DFT results

Crystal & Symmetry & Functional & E above hull [meV per atom] & Cohesion energy [eV/atom] & ρ [g/cm3] \\
\hline
tetragonal Rb4Ru2OCl10 & No. 139 & r²SCAN+rVV10 & 7 & 3.55 & 3.37 \\
CsPH2 & Imm2 & r²SCAN+rVV10 & 27 & 2.62 & 2.68 \\